Simulation summary

Q: What does DFT (r2SCAN) give for CdMgSTe in R3m, rhombohedral?
A: The min. optical phonon freq. at Γ (imag. as negative) is 52.95 cm^-1, the average linear CTE at 300 K is 6.565 ppm/K, the thermodynamic Grüneisen parameter γ$_{th}$ at 300 K is 0.671, the isobaric heat capacity C$_{p}$ at T = 300 K is 94.20 J/(mol K) and the S at 298.15 K is 146.52 J/(mol K).

In the lab, Al2Se3 (monoclinic, Cc) shows a heat capacity of 118 J/(mol K) (298.15 K). In the lab, Al2Se3 (phase not stated) shows a standard entropy of 157 J/(mol K) (298 K).
Q: What does PET-OMAD-S (machine-learned potential) give for Al$_{2}$Se$_{3}$ in Imm2, orthorhombic?
A: The min. optical phonon freq. at Γ (imag. as negative) is 72.88 cm^-1, the average linear CTE at 300 K is 9.291 ppm/K, the thermodynamic Grüneisen parameter γ$_{th}$ at 300 K is 0.518, the isobaric heat capacity C$_{p}$ at T = 300 K is 113.10 J/(mol K) and the S at 298.15 K is 162.20 J/(mol K).

Experiment gives TiSi (Pnma) a linear thermal expansion coefficient of 8.8 10⁻⁶/K (293 to 643 K), a heat capacity of 45.4 J/(mol K) (298 K) and a standard entropy of 48.953 J/(mol K) (298 K).
Task: estimate the DFT (PBEsol) result for FeB-type TiSi.
Answer: min. optical phonon freq. at Γ (imag. as negative) 170.7 cm^-1, average linear CTE at 300 K 7.658 ppm/K, thermodynamic Grüneisen parameter γ$_{th}$ at 300 K 1.473, isobaric heat capacity C$_{p}$ at T = 300 K 42.70 J/(mol K) and S at 298.15 K 39.76 J/(mol K)

Task: estimate the DFT (r2SCAN) result for Al$_{3}$GaPN$_{3}$ in Pm, monoclinic.
Answer: min. optical phonon freq. at Γ (imag. as negative) 161.1 cm^-1, average linear CTE at 300 K 3.583 ppm/K, thermodynamic Grüneisen parameter γ$_{th}$ at 300 K 0.748, isobaric heat capacity C$_{p}$ at T = 300 K 139.92 J/(mol K) and S at 298.15 K 114.00 J/(mol K)